First-principles data

tetragonal LiZnGaAs2 (P-4m2) | r2SCAN | donor level depth EC − ED (hydrogenic model) 3.4 meV | hydrogenic donor radius 139.7 Å | total (electronic + ionic) dielectric constant ε0 for screening of a point charge 15.3